When tetragonal Mg3Pt3Ge2Bi (space group I-4m2) is calculated with r2SCAN meta-GGA, the mass per unit volume is 9.45 g/cm3, the E_hull (compound itself excluded from the hull) is 43 meV per atom, the cohesive energy of the solid is 4.17 eV/atom and the Fermi-level density of states is 0.40 per eV per atom.
When rhombohedral NaSr3SbO6 (space group R-3c) is calculated with r2SCAN meta-GGA, the total magnetic moment per atom is 0.0 μB/atom.
When orthorhombic KCuTiS3 (space group Cmcm) is calculated with DFT (PBE), the volume per atom is 21 Å3/atom.
We ran r²SCAN+rVV10 on Cs2HfP2 (space group Ibam) and found that its calculated band gap Eg is 1.0 eV.
We ran r2SCAN meta-GGA on cubic antiperovskite La3AlN (at the lattice parameters of La3InN) and found that its dimensionless electron–phonon coupling λel-ph is 0.362 and its electronic mean free path ℓ at room temperature is 6.039 nm.
When monoclinic Hg3TiMoO2F8 (space group P2_1) is calculated with r2SCAN meta-GGA, the total magnetic moment per atom is 0.0 μB/atom.
We ran r2SCAN meta-GGA on ZrWRe2 (space group Fm-3m) and found that its spectral width of the hyperbolic region is 0.00 eV, its C* value in CIELAB colour space is 4, its L* is 82, its CIE a* is 3, its yellowness (b*) is 3 and its minimum ħω_p over polarizations is 3.61 eV.
When monoclinic Pb2CuIn3S7 (space group Cm) is calculated with r2SCAN meta-GGA, the volume per atom is 22 Å3/atom.
We ran DFT (PBE) on the tetragonal Rh2Cu (101) surface (space group I4/mcm) (7.3-Å-thick slab) and found that its total magnetic moment per atom is 0.0 μB/atom.
When NaCa4B3O9 (space group C2) is calculated with a learned potential, harmonic, on a structure that the potential relaxed and DFT didn't, the lowest Γ-point optical phonon frequency from a machine-learned potential (negative if imaginary) is -57 cm-1, the ω_max(Γ) (MLIP, no LO-TO splitting) is 1319 cm-1, the lowest cell-doubling zone-boundary phonon frequency (MLIP, imaginary modes shown as negative) is -68 cm-1, the frequency of the most unstable phonon mode with a machine-learned interatomic potential (negative, or 0 if all modes are stable) is -71 cm-1 and the highest phonon frequency from a machine-learned interatomic potential is 1425 cm-1.
When monoclinic Sb2S3 (space group P2_1/m) is calculated with r²SCAN+rVV10, the calculated minimum vertical gap between the valence and conduction bands is 1.49 eV. In the lab, Sb2S3 (Pnma) shows a smallest direct gap of 1.72 eV (single crystal, direct, optical absorption).
When trigonal MnNiAsP (space group P3m1) is calculated with r2SCAN meta-GGA, the total magnetic moment per atom is 0.0 μB/atom.
When rhombohedral Li5Mg3Pd5Ge5 (space group R3m) (compare: mixture) is calculated with RPBE, the GGA-RPBE atomic volume is 16.47 Å3/atom and the ΔEf (RPBE) is -0.490 eV/atom.
We ran r²SCAN+rVV10 on tetragonal Cu5ScSe4 (space group I-4) and found that its compression modulus is 70 GPa.
When rhombohedral Ti2Pt6Al7 (space group R-3) is calculated with r2SCAN meta-GGA, the total magnetic moment per atom is 0.0 μB/atom.
We ran r2SCAN meta-GGA on hexagonal TaVC2 (space group P-6m2) (at the lattice parameters of TaNbC2) (remark: doubtful) and found that its direction-averaged Drude plasma frequency is 3.449 eV, its Drude ħω_p (ab-plane component) is 3.585 eV, its c-axis Drude plasma frequency is 3.159 eV, its (ρλ)_avg over directions is 16.95 10⁻¹⁶ Ω m², its in-plane ρλ product is 16.31 10⁻¹⁶ Ω m² and its (ρλ)_c is 18.39 10⁻¹⁶ Ω m².